r²SCAN predicts that hexagonal Fe2 Ge3 Mn3 in P6_3/mcm, #193 has a unit cell volume of 218.7 Å³, a number of formula units Z of 2 and a volume per atom of 13.67 Å³.
MACE-MPA-0 (machine-learned potential) predicts that orthorhombic Ge2 Si1 Sn5 in Cmm2, #35 has a unit cell volume of 514.0 Å³, a number of formula units Z of 2 and a volume per atom of 32.13 Å³.
PET-MAD (a learned potential that was trained on r2SCAN), at its own relaxed structure and not DFT's predicts that cubic Na2WO4 has a unit cell volume (56 atoms) of 745.9 Å³.
PBEsol predicts that orthorhombic Ag8 Au2 Ca1 K1 in Pmmm, #47 has a unit cell volume of 246.4 Å³, a number of formula units Z of 1 and a volume per atom of 20.53 Å³.
r2SCAN+rVV10 predicts that monoclinic As2 Se3 in C2/m, #12 has a unit cell volume of 484.0 Å³ and a number of formula units Z of 4.
PBE predicts that marcasite-type RuTe2 has a unit cell volume of 142.0 Å³ and a number of atoms in the cell of 6.
rev-vdW-DF2 predicts that AlB3N3As in Imm2 has a unit cell volume of 189.9 Å³ and a number of formula units Z of 2.
rev-vdW-DF2 predicts that LiMgN in P4/nmm has a unit cell volume of 72.30 Å³ and a number of atoms in the cell of 6.
MACE-MPA-0 (machine-learned potential) gives orthorhombic Bi1 K1 O5 Sr2 in Immm, #71 a unit cell volume of 318.3 Å³ and a number of atoms in the cell of 18.
r²SCAN gives rhombohedral N3 Ta4 Ti1 in R-3m, #166 a unit cell volume (hexagonal axes, Z = 3) of 297.4 Å³.
PET-OMat-S (machine-learned potential) predicts that orthorhombic As1 Cu1 Na2 in Cmcm, #63 has a unit cell volume (Z = 4) of 340.0 Å³ and a volume per atom of 21.25 Å³.
r²SCAN predicts that monoclinic Pt1 Ru3 Zn1 in C2/c, #15 has a unit cell volume of 276.7 Å³ and a number of formula units Z of 4.
PET-OMat-S (machine-learned potential) predicts that monoclinic As4 Na4 Pd1 Pt1 in C2/m, #12 has a unit cell volume of 459.1 Å³, a number of atoms in the cell of 20 and a volume per atom of 22.95 Å³.
PBEsol gives GdNiMg4Ge2 in R-3m a unit cell volume (hexagonal axes, Z = 3) of 511.7 Å³.
r2SCAN+rVV10 gives cubic Au1 Br6 Rb2 Rh1 in Fm-3m, #225 a unit cell volume of 1153 Å³, a number of atoms in the cell of 40 and a volume per atom of 28.83 Å³.
r²SCAN gives skutterudite IrSb3 a unit cell volume (32 atoms) of 811.4 Å³.
PET-OMat-S (machine-learned potential) predicts that cubic Co2 Pb1 V1 in Fm-3m, #225 has a unit cell volume (16 atoms) of 230.9 Å³.
r²SCAN gives orthorhombic Pd5 Ti2 Zr1 in Imm2, #44 a unit cell volume (32 atoms) of 515.6 Å³.
vdW-DF-C09 predicts that rhombohedral Al1 La2 O6 Sc1 in R-3, #148 has a unit cell volume (hexagonal axes) of 359.3 Å³ and a number of atoms in the cell of 30.
BLYP predicts that monoclinic Pd2 Pt1 Ru1 Si4 in Pm, #6 has a unit cell volume (Z = 1) of 127.2 Å³.
r2SCAN+rVV10 gives orthorhombic Br2 Ge3 I4 in Fdd2, #43 a unit cell volume of 2455 Å³ and a number of atoms in the cell of 72.
PBEsol predicts that Ni3In4Sn in P4mm has a unit cell volume of 141.0 Å³ and a number of atoms in the cell of 8.
LDA predicts that tetragonal Al3 Ba1 Zn1 in I-4m2, #119 has a unit cell volume of 216.8 Å³ and a number of formula units Z of 2.
HSE06 gives rhombohedral F6 Mg1 Pb1 in R-3, #148 a unit cell volume (hexagonal axes, 24 atoms) of 360.6 Å³.
PET-MAD-S 1.6 (machine-learned potential) gives trigonal Bi2 Ga1 In1 in P3m1, #156 a unit cell volume of 422.5 Å³ and a number of formula units Z of 3.
r²SCAN gives rhombohedral Co3 Ni1 Si6 Ta2 in R3m, #160 a unit cell volume (hexagonal axes) of 497.1 Å³, a number of formula units Z of 3 and a volume per atom of 13.81 Å³.
HSE06+D3 predicts that monoclinic K1 P1 S2 in C2/c, #15 has a unit cell volume (Z = 8) of 869.4 Å³ and a volume per atom of 27.17 Å³.
r²SCAN gives Cs2RhF6 in P-3m1 a unit cell volume of 166.7 Å³ and a number of formula units Z of 1.
r2SCAN+rVV10 gives Sn3F8 in P21/c a unit cell volume of 330.0 Å³ and a number of atoms in the cell of 22.
HSE06 gives Mg3Hf5ZrN3 in Cm a unit cell volume of 416.3 Å³, a number of atoms in the cell of 24 and a volume per atom of 17.34 Å³.
SOGGA gives tetragonal In1 Lu2 Zn1 in P4/mmm, #123 a unit cell volume of 87.48 Å³ and a number of formula units Z of 1.
r²SCAN gives monoclinic Gd1 K1 Na1 S4 Sc1 in P2/m, #10 a unit cell volume (16 atoms) of 370.4 Å³.